First-principles data

At the r2SCAN+U level, AgCrO2F2 (space group P21/m) shows an elastic constant (C46) of 7.2 GPa.
At the r2SCAN meta-GGA level, cubic ytterbium(II) hydride shows a shear modulus of 46.7 GPa, a Young's modulus of 110 GPa, a Poisson ratio of 0.18, a density of 8.19 g/cm³, a hydrostatic bulk modulus of 57.3 GPa and a universal anisotropy index of 0.06. When YbH2 (orthorhombic Pnma) is measured, the bulk modulus is 40.2 GPa (Murnaghan equation of state, high-pressure XRD). When YbH2 (β) is measured, the density is 8.02 g/cm³ (X-ray).
At the r2SCAN+U shifted to the HSE06 gap level, triclinic UPbLi2Cl8 (space group P-1, #2) shows a refractive index at 589 nm (at 35° from b) of 1.73, a refractive index at 589 nm (at 42° from a) of 1.81 and a refractive index at 589 nm (at 28° from c) of 1.81.
At the r2SCAN meta-GGA level, monoclinic Pu3HgCs2O12 (space group C2/m, #12) shows an electron mass (at 20° from the normal to the ab plane) of 6.2 m_e and an electron mass (along b) of 10 m_e.
At the HSEsol level, orthorhombic tritantalum pentanitride shows a calculated band gap of 2.19 eV.
At the r2SCAN meta-GGA level, hexagonal Co3La7 (space group P63mc, #186) shows a density of 7.00 g/cm³.
At the r2SCAN+rVV10 level, Sr3SeS2 (space group P-3m1) shows a distance to the next valence band of 0.00 eV.
At the r2SCAN+rVV10 level, orthorhombic Si2Se (space group Pmmn, #59) shows a density of 3.38 g/cm³, an energy above competing phases of 159 meV/atom and a cohesive energy of 4.21 eV/atom.
At the r2SCAN+rVV10 level, monoclinic Ag2SiF7 (space group C2/c, #15) shows a log moment slope with log volume of -0.15 and a hydrostatic bulk modulus of 54.6 GPa.
According to HSE06 hybrid DFT, orthorhombic Ru2BiO7 (space group I212121, #24) has a calculated least direct gap of 0.51 eV.
At the r2SCAN meta-GGA level, rhombohedral Ir2Sc4Si (space group R-3m, #166) shows a states at the Fermi level per eV per atom of its element (Sc 3d) of 0.51, a states at the Fermi level per eV per atom of its element (Ir 5d) of 0.10 and a states at the Fermi level per eV per atom of its element (Si 3p) of 0.059.
According to optB88-vdW, chalcopyrite CdSnAs2 (space group I-42d) has an energy of formation of -0.12 eV/atom. Measurements on CdSnAs2 (I-42d) find a formation enthalpy of -60.7 kJ/mol.